NiIn5 (I4/mcm, tetragonal) by PBEsol => volume of the conventional unit cell 515.7 Å³, number of atoms in the cell 24, volume per atom 21.49 Å³
Pd3Bi2S2 (I213, cubic) by r2SCAN => volume of the conventional unit cell (Z = 4) 590.2 Å³, volume per atom 21.08 Å³
ZrSi3Ge4 (P3m1, trigonal) by SevenNet-0 (machine-learned potential) (remark: doubtful: it relaxed to a cell whose proportions differ from the given one's by over 8%) => volume of the conventional unit cell 183.5 Å³, number of formula units Z 1, volume per atom 22.93 Å³
Ca3PuTi4O12 (Pm, monoclinic) by r²SCAN+U => volume of the conventional unit cell 228.0 Å³, number of formula units Z 1
KZnInCl6 (P312, trigonal) by r2SCAN => volume of the conventional unit cell 248.9 Å³, number of atoms in the cell 9, volume per atom 27.65 Å³
AgNbWO6 (P-421m) by HSE06 => volume of the conventional unit cell (Z = 2) 232.2 Å³, volume per atom 12.90 Å³
Y5Mg4Pt2 (Pbam, orthorhombic) by r2SCAN => volume of the conventional unit cell 552.9 Å³, number of formula units Z 2
V2NbIr3 (P4/mmm, tetragonal) by TM => volume of the conventional unit cell 85.57 Å³, number of formula units Z 1
TaTi3C2 (P-3m1, trigonal) by MACE-MPA-0 (machine-learned potential) => volume of the conventional unit cell (12 atoms) 159.9 Å³
Ba2TiSnO6 (P4/mmm, tetragonal) by PET-OMat-S (machine-learned potential) => volume of the conventional unit cell (Z = 1) 139.1 Å³
CaLaCuFeO6 (Pc, monoclinic) by r²SCAN+U => volume of the conventional unit cell 223.6 Å³, number of atoms in the cell 20
V2Sn (I4/mmm) by MS-PBEl => volume of the conventional unit cell 94.28 Å³, number of atoms in the cell 6
Y8SeS3 (R-3m, rhombohedral) by r²SCAN+rVV10 => volume of the conventional unit cell (hexagonal axes) 946.4 Å³, number of formula units Z 3, volume per atom 26.29 Å³
ScNbMoGa (P4mm, tetragonal) by HSE06 => volume of the conventional unit cell (4 atoms) 70.38 Å³, volume per atom 17.59 Å³
ordered Y3RhAl2.5In0.5Ge2 (Amm2, orthorhombic) by r2SCAN => volume of the conventional unit cell (36 atoms) 720.5 Å³
UAs2 (P4/nmm) by PET-OMATPES (a learned potential that was trained on r²SCAN), at its own relaxed structure and not DFT's => volume of the conventional unit cell 131.1 Å³, number of formula units Z 2, volume per atom 21.85 Å³